Ba2Ta15O32 [#148], at T = 600 K
functional: DFT (r2SCAN)
frequency at 50% cumulative lattice thermal conductivity: 41 cm^-1
frequency at 90% cumulative lattice thermal conductivity: 163 cm^-1

wurtzite-stannite Cu2HgSiS4
functional: r2SCANh
low-frequency dielectric constant: 11

Y4Ru2Pt [#166]
functional: DFT (r2SCAN)
remark: metallic, and in good metals electrons carry most of the heat
K/μ: 2.85
longitudinal wave velocity: 4.18 km s⁻¹
speed of sound (transverse waves): 2.05 km s⁻¹
Debye-averaged speed of sound: 2.30 km s⁻¹
θD: 242 K
κL,min: 0.58 W/(m K)

V6O5F19 [#8]
functional: r2SCAN+U+rVV10
mh* along [10−1]: 6.7 m_e
mh* along [101]: 14 m_e

Ca2Pd3AuAl4 [P-4m2]
functional: DFT (r2SCAN)
main component Vzz of the EFG tensor at Ca: 0.74 ×10²¹ V/m²
EFG asymmetry parameter η at the Ca site: 0.04
magnitude of e²qQ/h at the Ca site: 0.726 MHz
highest-frequency Ca NQR line: 0.155 MHz

Cs2NpO4 [#139]
functional: Boltzmann equation in r2SCAN+rVV10
off-diagonal share of the lattice thermal conductivity at room temperature from r2SCAN Boltzmann transport: 3.42 %
⟨Γ/ω⟩ (phonon BTE, r2SCAN, 300 K): 2.23 %

Bi2FeSbO8 [#65]
functional: r2SCAN+U
remark: has imaginary modes; without LO-TO splitting
highest-frequency Γ mode without LO–TO splitting: 655 cm^-1

zincblende BP [#216], under uniaxial strain of -1.6% in the [001] direction
functional: optB88-vdW
lowest ω_opt(Γ) (< 0 if imaginary): 812.9 cm^-1

Cr2Rh9Pd [#123]
functional: DFT (r2SCAN)
E_f: -0.1 eV/atom

Bi2InTaO7 [Imma]
functional: hybrid DFT (HSE06)
electronic dielectric constant: 5.56
RI: 2.36
refractive index anisotropy (Δn): 0.044
R (below Eg): 0.164
optical polarizability: 21.8 Å³ per formula unit

Zr7Ir2Te2 [#44]
functional: DFT (r2SCAN)
unscreened intraband plasma energy: 2.95 eV
lowest unscreened intraband plasma energy over electric-field directions: 1.77 eV
energy of the lowest plasmon mode: 17.14 eV
solar absorptance of an opaque sample: 46 %
daylight transmittance of a 10 nm film: 25 %
spectral extent of optical hyperbolicity: 0.00 eV

NaLiCdSiSe4 [#7]
functional: HSE06+D3
computed band gap: 2.8 eV

amorphous As50Te50
functional: r2SCAN+D3
remark: a learned potential made the glass
energy of formation: 0.106 eV/atom

Sc3Si5 [#189]
functional: DFT (r2SCAN)
ΔSC: 0.31 meV
relative spread of the superconducting gap: 55 %
superconducting London penetration depth: 70 nm
SC coherence length (ξ): 190 nm
phonon-enhanced Sommerfeld coefficient: 12 mJ/(K² mol of formula units)
sum of the spin-up and spin-down DOS at the Fermi energy: 0.43 per eV per atom

SrCrP2O7 [#14], (011) face, Sr termination above a half layer of O, Cr and O, from the bulk band edges
functional: r2SCAN+U
surface electron affinity (EA): 1.1 eV

GaAl5N5P [#156], +3% isotropic strain within the (0001) plane
functional: hybrid DFT (HSE06)
mean density of states in a window of roughly ±0.4 eV centred on EF: 0.016 states/eV per atom

C11H9F3RuS [#2]
functional: r2SCAN+rVV10
Ru 4d electron count per atom (filled states): 6.8
occupied Ru 4d band centre relative to the VBM: -0.78 eV
C 2p electron count per atom (filled states): 2.7
occupied C 2p band centre relative to the VBM: -5.13 eV
H 1s electron count per atom (filled states): 0.7
occupied H 1s band centre relative to the VBM: -6.66 eV

K2Sm2IrO7 [R-3c], at 300 K
functional: DFT (r2SCAN)
100 × F_cubic/F_harmonic at classical thermal displacements: 16
four-phonon scattering as a percentage of all scattering of heat-carrying phonons: 9
tunnelling contribution as a percentage of thermal conductivity: 10

C15 PuNi2 [#227]
functional: DFT (PBEsol)
spin polarisation near the Fermi level: 80.97 %
highest spin magnetic moment among all atomic sites: 4.566 μB

ZnMnO2 [#33]
functional: r2SCAN+U
E_f: -1.8 eV/atom

beta-PdH
functional: B3LYP
C33: 163 GPa
C44: 63.2 GPa
C66: 63.2 GPa

SrCa4MgSe6 [#12]
functional: hybrid DFT (HSE06)
V/N: 26 Å³ per atom

ordered ZnSe0.75S0.25 [#215]
functional: DFT (r2SCAN)
frequency of the strongest Raman-active phonon: 200 cm^-1
area percentage of the strongest Raman peak: 63
scattering efficiency per unit path length and solid angle of the strongest Raman peak: 44 ×10⁻⁹ per cm per sr
total Raman scattering efficiency: 70 ×10⁻⁹ per cm per sr
mean optical dielectric constant: 6.15

Y3Al5Si [#189]
functional: DFT (PBEsol)
V/N: 20 Å³ per atom